BaMo₂O₁₂P₃ (space group R3̄c)
functional: DFT (r2SCAN)
magnetic ordering (Curie) temperature: 97 K
magnetic transition temperature from mean-field theory (MFT): 125 K
Weiss temperature θW: 125 K
total magnon bandwidth W_mag: 44 meV

Cd₈Mg₂SSeTe₈ (space group P1), at 6 GPa
functional: DFT (r2SCAN)
maximum first-shell Se–neighbour separation r_max: 2.612 Å
volumetric change: -10.49 %

Cs₃F₇Os (space group P4/mbm)
functional: DFT (r2SCAN)
mean combined spin moment of each Os atom and the polarization it induces: 2 Bohr magnetons

cotunnite-type BaF₂, missing barium atom
functional: r2SCAN with HSE06 band edges
ZPL energy for electron capture by the -1 charge state: 6.53 eV
Franck–Condon shift for electron capture at charge -1: 1.85 eV
⟨ħω⟩ (e⁻ capture, initial q = -1): 24 meV
lower bound on the electron–phonon coupling strength (Huang–Rhys S) for electron capture at defect charge -1: 76.1
classical CC-diagram barrier to nonradiative electron trapping by a defect of charge -1: 2.95 eV
peak emission energy Eem for electron capture at charge -1 (if radiative): 4.67 eV

YScNi2Si4 (space group Amm2)
functional: DFT (r2SCAN)
optical absorption per unit volume of a small spherical particle in water between 400 and 700 nm: 14 μm²/μm³
optical absorption per unit volume of a small spherical particle in water between 700 and 1350 nm: 7.4 μm²/μm³

AlCFe₃ (space group R3̄m), double counting: fixed, bands: r2scan, kelvin: 600
functional: r2SCAN+DMFT at 600 K with a fixed double counting, paramagnetic
calculated paramagnetic-phase band gap from dynamical mean-field theory: 0.0 eV
largest long-lived local moment along one axis in paramagnetic DMFT: 0.63 Bohr magnetons
largest instantaneous local magnetic moment along one axis from DMFT: 1.83 Bohr magnetons

(010) BaO₁₂Sr₃Zr₄ surface (space group Pm)
functional: DFT (r2SCAN)
remark: from the mean of two faces 1.8 eV apart
surface electron affinity (semilocal DFT): 0.83 eV
surface ionisation energy I at the semilocal level: 4.96 eV

C₈H₁₀CdCl₂N₄ (space group Pc)
functional: r2SCAN+rVV10
single-crystal elastic constant C11: 27.6 GPa
single-crystal elastic constant C12: 11.4 GPa
single-crystal elastic constant C13: 9.3 GPa
single-crystal elastic constant C22: 25.9 GPa
single-crystal elastic constant C23: 16.3 GPa
single-crystal elastic constant C33: 16.9 GPa

InAl(BO3)2 (space group C2), neutral O vacancy
functional: DFT (r2SCAN)
net magnetic moment of the vacancy supercell relative to the pristine supercell: 0.00 Bohr magnetons

CaF2 (space group Fm-3m), neutral Ca vacancy, Ca-rich
functional: DFT (r2SCAN)
defect formation energy: 15.1 eV

Rh3Hf on amorphous Al2O3
functional: r2SCAN with HSE06 band edges
remark: a learned potential made the glass; doubtful
Schottky barrier to the valence band: 4.013 eV

GeNa₂Se₃ (space group P2₁/c)
functional: r2SCAN+rVV10
effective electron mass at 2° to the a* axis: 0.36 mₑ
electron effective mass along the b axis: 0.48 mₑ
effective mass of electrons at an angle of 2° to the crystallographic c axis: 0.61 mₑ

amorphous 50Al₂O₃-50Nb₂O₅ (mol%)
functional: r2SCAN+rVV10
remark: a learned potential made the glass; this method failed its lab check; its conductivities tend to be low
thermal conductivity (Allen-Feldman, 600 K): 1.10 W m⁻¹ K⁻¹

Ge₇Sc₃ (space group Cmmm)
functional: DFT (r2SCAN)
remark: metallic, and in good metals electrons carry most of the heat
Wiedemann–Franz estimate of κe at room temperature: 25 W m⁻¹ K⁻¹
bulk-to-shear modulus ratio: 1.89
compressional wave velocity: 4.99 km s⁻¹
transverse acoustic velocity: 2.78 km s⁻¹
average sound velocity: 3.09 km s⁻¹
θD: 351 K
κL,min: 0.85 W m⁻¹ K⁻¹

(210) AlGaSrTe₄ surface (space group P4/nbm), Te termination above Te, Te, SrGaAl and Te, from the bulk band edges
functional: hybrid DFT (HSE06)
surface ionization potential: 5.8 eV

P₃Pd₄Y₂ (space group I4̄m2)
functional: DFT (r2SCAN)
PDOS(EF) of yttrium 4d orbitals per eV per atom of Y: 0.38
PDOS(EF) of palladium 4d orbitals per eV per atom of Pd: 0.11
PDOS(EF) of phosphorus 3p orbitals per eV per atom of P: 0.13

Ge0.738Ti0.262O2 (space group P42/mnm), random alloy
functional: hybrid DFT (HSE06)
calculated band gap in the presence of spin-orbit coupling: 3.55 eV

Fm-3m Ac(111) on P21/m Zn3Mo2O9(001)
functional: r2SCAN+rVV10 with HSE06 band edges
remark: this method failed a lab check: a barrier's change between two metals on one substrate
Schottky barrier to the conduction band: 1.37 eV
Schottky barrier to the valence band: 3.04 eV

Cs₂GeSe₂Te (space group C2/m)
functional: hybrid DFT (HSE06)
calculated direct band gap: 1.69 eV
calculated band gap in the presence of spin-orbit coupling: 1.56 eV

Cu₅GaY₆ (space group Cmmm)
functional: DFT (r2SCAN)
formation enthalpy: -0.3 eV/atom

Nb₂O₇Sr₂ (space group Cmc2₁)
functional: hybrid DFT (HSE06)
formation enthalpy: -3.0 eV/atom

CuS₇SiY₃ (space group P6₃)
functional: DFT (r2SCAN)
percent change in lattice parameter a per 1% change in volume: 0.26
per cent change in c-axis length for a unit-cell volume change of 1 per cent: 0.47

MgFeO3 (space group Pnma)
functional: r2SCAN+U
EFG tensor eigenvalue Vzz for Mg: -1.41 ×10²¹ V/m²
EFG asymmetry (Mg): 0.86
magnitude of CQ(Mg): 6.77 MHz
max. NQR freq. (Mg): 1.83 MHz
EFG tensor eigenvalue Vzz for Fe: 1.44 ×10²¹ V/m²
EFG asymmetry (Fe): 0.61

Hg₃Rb₂Te₄ (space group Pbcn)
functional: r2SCAN+rVV10
energy offset between the first and second valence bands: 0.00 eV

C₂GeInSc₄ (space group P6̄m2)
functional: DFT (r2SCAN)
real permittivity ε′ at 633 nm: -3.1
imaginary dielectric function ε2(633 nm): 14

interface of InAlN (In content 12.5%) with AlGaN (Al content 87.5%) (substrate: AlN(101̄0))
functional: HSE06+SOC
conduction band discontinuity ΔEc (positive if higher in Al₀.₈₇₅Ga₀.₁₂₅N): 0.579 eV
calculated band gap of In₀.₁₂₅Al₀.₈₇₅N: 4.61 eV
calculated band gap of Al₀.₈₇₅Ga₀.₁₂₅N: 5.30 eV

Sc2Co2Ge (space group Immm)
functional: DFT (r2SCAN)
L*: 77
a* value: -1
b* coordinate in CIELAB colour space: 1
chroma C*: 2

AlF₅Sr (space group P2₁/c), sulfur substitutional on fluorine, 4e (0.22, 0.61, 0.85)
functional: hybrid DFT (HSE06)
remark: further charges may be stable
(0/-1) level relative to the valence band maximum: 5.33 eV
(0/-1) level's depth below the conduction band minimum: 4.49 eV

Li4CuNCl2 (space group Immm), (100) surface, 3.6 Å film
functional: hybrid DFT (HSE06)
calculated band-gap energy: 3.0 eV

B₂FeO₆Sn₂ (space group C2/m)
functional: hybrid DFT (HSE06)
calculated band-gap energy: 1.9 eV

C₁₁H₁₅CrN₂O₁₀ (space group C2/c)
functional: hybrid DFT (HSE06)
calculated band-gap energy: 3.6 eV

In₂Ni₃W (space group P4/mmm)
functional: HSEsol
density of electronic states g(E) within roughly 0.2 eV on either side of the Fermi level: 0.433 states/eV per atom